Computed values

Within r2SCAN+rVV10, Sn5Se4 in P21/c, No. 14 is found to have a stiffness coefficient c11 of 43.7 GPa, a stiffness coefficient c12 of 22.1 GPa, a stiffness coefficient c13 of 15.9 GPa, a stiffness coefficient c22 of 41.6 GPa, a stiffness coefficient c23 of 24.5 GPa and a stiffness coefficient c33 of 51.0 GPa.

Sc4As2PS in P2/m, No. 10 was studied in r2SCAN meta-GGA, where its stiffness coefficient c46 equals 16.2 GPa.

ScBiCa2O6 in P21/c, No. 14 was studied in r2SCAN meta-GGA, where its stiffness coefficient c46 equals -0.2 GPa.

Within r2SCAN+U, TiAlFeO5 in Cmc21, No. 36 is found to have a stiffness coefficient c11 of 347 GPa, a stiffness coefficient c12 of 166 GPa, a stiffness coefficient c13 of 138 GPa, a stiffness coefficient c22 of 337 GPa, a stiffness coefficient c23 of 100 GPa and a stiffness coefficient c33 of 324 GPa.

Ni20Ti3B6 in Fm-3m, No. 225 was studied in r2SCAN meta-GGA, where its stiffness coefficient c11 equals 377 GPa, its stiffness coefficient c12 equals 182 GPa and its stiffness coefficient c44 equals 103 GPa.

La2ScRh4P3 in P-4m2 was studied in r2SCAN meta-GGA, where its stiffness coefficient c11 equals 205 GPa, its stiffness coefficient c12 equals 115 GPa, its stiffness coefficient c13 equals 118 GPa, its stiffness coefficient c33 equals 189 GPa, its stiffness coefficient c44 equals 47.4 GPa and its stiffness coefficient c66 equals 91.9 GPa.

Within r2SCAN meta-GGA, Pt2AgZn in R-3m is found to have a stiffness coefficient c11 of 274 GPa, a stiffness coefficient c12 of 125 GPa, a stiffness coefficient c13 of 135 GPa, a stiffness coefficient c33 of 273 GPa, a stiffness coefficient c44 of 41.7 GPa and a stiffness coefficient c14 of 19.7 GPa.

ZnRuNiZr in Pmmm, No. 47 was studied in r2SCAN meta-GGA, where its stiffness coefficient c44 equals 107 GPa, its stiffness coefficient c55 equals 97.2 GPa and its stiffness coefficient c66 equals 79.2 GPa.

AuPd2Te6 in P-31m, No. 162 was studied in r2SCAN+rVV10, where its stiffness coefficient c11 equals 117 GPa, its stiffness coefficient c12 equals 44.9 GPa, its stiffness coefficient c13 equals 46.9 GPa, its stiffness coefficient c33 equals 82.2 GPa, its stiffness coefficient c44 equals 31.6 GPa and its stiffness coefficient c15 equals 19.5 GPa.

Within r2SCAN meta-GGA, SnAl4O7 in Pmn21, No. 31 is found to have a stiffness coefficient c11 of 128 GPa, a stiffness coefficient c12 of 36.8 GPa, a stiffness coefficient c13 of 11.8 GPa, a stiffness coefficient c22 of 140 GPa, a stiffness coefficient c23 of 20.0 GPa and a stiffness coefficient c33 of 90.7 GPa.

Within r2SCAN+rVV10, SbSe2 in C2/m, No. 12 is found to have a stiffness coefficient c46 of -7.6 GPa.